Computed values

Crystal; Symmetry; Theory; Result
GaAlPSb; P3m1; PBE; unit cell volume (8 atoms) 202.3 Å³
monoclinic PbBi2NiO6; #14; r2SCAN+rVV10; unit cell volume (Z = 2) 261.4 Å³
tetragonal KLiSe; #129; PBEsol; "unit cell volume (6 atoms) 142.8 Å³; volume per atom 23.80 Å³"
tetragonal Ta5Te4; #87; HSE12s; "unit cell volume 383.1 Å³; number of formula units Z 2; volume per atom 21.28 Å³"